Computed values

formula & symmetry & method & result \\
\hline
tetragonal AuCu$_{5}$P & #123 & revTPSS & cell volume V 90.63 Å³; number of formula units Z 1 \\
tetragonal Ti$_{2}$NbBi & #123 & LAK & cell volume (4 atoms) 79.57 Å³; volume per atom 19.89 Å³ \\
orthorhombic BaCdSn & #44 & GGA-PBEsol & unit cell volume (12 atoms) 366.5 Å³ \\
orthorhombic Li$_{4}$HfF$_{8}$ & #62 & r²SCAN & conventional cell volume (Z = 4) 509.1 Å³ \\
rhombohedral BaAgAl$_{2}$ & #166 & GGA-PBEsol & volume of the unit cell (hexagonal axes) 311.3 Å³; number of atoms in the cell 12; volume per atom 25.94 Å³ \\
trigonal Pd$_{2}$VSe$_{6}$ & #164 & r²SCAN & unit cell volume 205.1 Å³; number of atoms in the cell 9 \\
cubic CsAl$_{2}$Br$_{6}$F & #205 & r²SCAN & cell volume (40 atoms) 1462 Å³ \\
MgZnGeO4 & Imma & HSE & unit cell volume (28 atoms) 287.8 Å³ \\
hexagonal TiMnGaC & #187 & GGA-PBEsol & unit-cell volume 94.64 Å³; number of formula units Z 2 \\
rhombohedral LuAuS$_{2}$ & #166 & r2SCAN+rVV10 & volume of the unit cell (hexagonal axes, Z = 3) 295.2 Å³; volume per atom 24.60 Å³ \\
AgBe2Cl6 & No. 15 & r²SCAN & conventional cell volume 778.7 Å³; number of atoms in the cell 36 \\
monoclinic WNb & #11 & TPSS & unit-cell volume 67.01 Å³; number of formula units Z 2; volume per atom 16.75 Å³ \\